Crystal; Symmetry; Functional; Remark; Result
Ga4S3Te3; C2/m, No. 12; rVV10; -; "unit-cell volume 498.1 Å³; number of formula units Z 2"
NaLiCr2F8; Immm; DFT (PBEsol); -; "unit-cell volume 284.0 Å³; number of atoms in the cell 24"
AlGaSSe; P3m1, No. 156; r²SCAN+D3(BJ); -; "unit-cell volume (8 atoms) 185.7 Å³; volume per atom 23.21 Å³"
Cu3Li2Si; R-3m, No. 166; r2SCAN meta-GGA; -; "unit-cell volume (hexagonal axes) 237.4 Å³; number of formula units Z 3; volume per atom 13.19 Å³"
NiIn4; Im-3m; HSE06 hybrid DFT; -; "unit-cell volume 229.0 Å³; number of formula units Z 2; volume per atom 22.90 Å³"
TiTaAl2; P2/m; PET-OMat-S (machine-learned potential); -; "unit-cell volume 68.16 Å³; number of atoms in the cell 4"
AlTi4N3; P63/mmc; r2SCAN meta-GGA; -; "unit-cell volume 179.8 Å³; number of atoms in the cell 16; volume per atom 11.24 Å³"
Na4SSe3; P3m1, No. 156; r2SCAN meta-GGA; -; "unit-cell volume 195.5 Å³; number of formula units Z 1"
ordered Sn0.25Si0.25Ge0.5; P3m1, No. 156; DFT (PBE); -; "unit-cell volume (12 atoms) 310.0 Å³; volume per atom 25.84 Å³"
HfS4Se2Sr2Zr; P21/c, No. 14; r²SCANh; -; unit-cell volume (20 atoms) 491.4 Å³
MgMnO2; I41/amd; PBE+U; -; unit-cell volume (Z = 8) 335.4 Å³
Ba24Nb15O64Te; R3m, No. 160; r2SCAN meta-GGA; -; "unit-cell volume (hexagonal axes) 5454 Å³; number of formula units Z 3"
In2S; P-3m1; DFT-LDA; -; "unit-cell volume 69.53 Å³; number of formula units Z 1; volume per atom 23.18 Å³"
LaYTaNbO8; C2; r2SCAN meta-GGA; -; "unit-cell volume (24 atoms) 313.5 Å³; volume per atom 13.06 Å³"
HHf3Sn; Pm-3m, No. 221; r²SCAN+SOC; -; unit-cell volume (5 atoms) 86.46 Å³
Sr4V2O4(Se2O5)(SeO3)4; Fdd2; DFT-LDA; -; "unit-cell volume 3627 Å³; number of formula units Z 8; volume per atom 13.74 Å³"
ClI3Zr; P63mc, No. 186; rev-vdW-DF2; doubtful: two programs disagree under rev-vdW-DF2; "unit-cell volume 444.8 Å³; number of formula units Z 2; volume per atom 44.48 Å³"
SrFe2As2 (Sr-122); I4/mmm, No. 139; r2SCAN meta-GGA; -; "unit-cell volume 199.9 Å³; number of atoms in the cell 10"
Au4Pt4Ti; Cm, No. 8; DFT (PBEsol); -; unit-cell volume (Z = 2) 284.7 Å³
BaBrH3Sr; C2/m, No. 12; PET-OMat-S (machine-learned potential); -; unit-cell volume (Z = 4) 488.6 Å³
Al5Ni2Ti; I4/mmm, No. 139; r²SCAN+rVV10; -; "unit-cell volume 217.5 Å³; number of atoms in the cell 16; volume per atom 13.59 Å³"
N4Ta3W; P-6m2, No. 187; PET-OMat-S (machine-learned potential); -; "unit-cell volume 86.57 Å³; number of formula units Z 1"
S3Sn; P4/mmm, No. 123; DFT-LDA; -; unit-cell volume (4 atoms) 77.89 Å³
κ-FeMo4Zr9; -; DFT (PBE); -; "unit-cell volume 563.9 Å³; number of atoms in the cell 28"